Simulation summary

Formula  Space group  System  Method  Result
Ti3Pd5  P4/mmm  neutral Ti vacancy, site 2h at 0.5 0.5 0.36, Ti-rich  DFT (r2SCAN)  unrelaxed formation energy 2.70 eV
Nb4Ru  P-1  neutral H(i) defect, 35-atom supercell  hybrid DFT (HSE06)  density of states within about 0.4 eV of the Fermi level 0.570 states/eV per atom
Y2CS  R-3m  -  optB88-vdW  density of states within about 0.2 eV of the Fermi level 0.063 states/eV per atom
BaAgScTe2Se  Cmcm  -  r2SCAN+rVV10  bulk over shear modulus 1.79; longitudinal sound speed 3.69 km/s; transverse sound speed 2.09 km/s; mean sound speed 2.32 km/s; Debye temperature 227 K; minimum lattice thermal conductivity 0.47 W/(m K)
Mg3Ag3Ga2  P-62m  -  DFT (r2SCAN)  volume 18 Å³/atom
Cs2Be2AsP  Cm  -  hybrid DFT (HSE06)  calculated least direct gap 2.56 eV; calculated band gap with spin-orbit coupling 2.25 eV
PbTiO4  I41md  -  hybrid DFT (HSE06)  calculated least direct gap 2.69 eV; density 7.37 g/cm³; energy above competing phases 91 meV/atom
K3Ca2US6  C2/m  -  r2SCAN+rVV10  magnetic moment 0.1 μB/atom